## ZnMgSc [#189]
DFT-r2SCAN results
reflectance (450 nm): 53 %
reflectance (550 nm): 62 %
reflectance (633 nm): 66 %
reflectance (650 nm): 66 %

## h-BN [P63/mmc], +1.5% shear strain between [0001] and [1-100]
G0W0+BSE results
binding energy of the lowest direct exciton: 0.847 eV
energy of the lowest bright exciton: 6.132 eV
refractive index at 589 nm with excitons: 2.059
measured: unstrained BN (3-coordinated, P63/mmc): refractive index = 1.952 (at 589 nm, mean over crystal directions); unstrained BN (hBN, P63/mmc): exciton binding energy = 149 meV (single crystal, optical absorption and cathodoluminescence)

## low-temperature monoclinic BiBaO3 [#14]
r²SCAN+SOC results
remark: The undoped crystal's own electrons and holes change the coefficient by 10 μV/K or more up to 10¹⁸ per cm³ at 300 K, up to 10²⁰ at 600 K and up to 10²⁰ at 900 K, and the second set's often at heavier doping and lower temperature too. Those values, of which some even have their sign reversed, hang on the gap, and on giving electrons and holes the same relaxation time. r2SCAN usually makes a gap too narrow. HSE06 gives these bands a gap of 0.60 eV
undoped Seebeck coefficient (300 K): -108 μV/K
undoped Seebeck coefficient (600 K): -60 μV/K
undoped Seebeck coefficient (900 K): -55 μV/K

## Ta2Sr2O7 [#36]
DFT-r2SCAN results
strongest infrared line: 184 cm-1
strongest infrared line's intensity: 2664 km/mol
total infrared intensity: 14471 km/mol
highest polar longitudinal frequency: 879 cm-1

## CdMgGe2P4 [#82], Se-on-P substitution (Se_P), substituted fraction x = 1/16
DFT-r2SCAN results
lattice constant a: 5.762 Å
lattice constant c: 10.86 Å
mean distance from the doped site to its 4 nearest neighbours: 2.605 Å
change in volume per atom: 1.317 %

## Mo3FeS4 [#2]
r²SCAN+SOC results
magnetic anisotropy constant: 0.025 MJ/m³
magnetic anisotropy energy: 0.021 meV per magnetic atom

## monoclinic HfO2 [P21/c], Sc on Hf's site
r²SCAN with HSE06 band edges results
zero phonon line (electron capture at charge 0): 4.88 eV
mean phonon energy (electron capture at charge 0): 51 meV
lower bound on the Huang Rhys factor (electron capture at charge 0): 21.3
classical barrier to nonradiative capture (electron capture at charge 0): 3.37 eV
emission peak if radiative (electron capture at charge 0): 3.80 eV

## Cd2Ag2Cs2Te3Se [#5]
DFT-r2SCAN results
electron effective mass: 0.20 m_e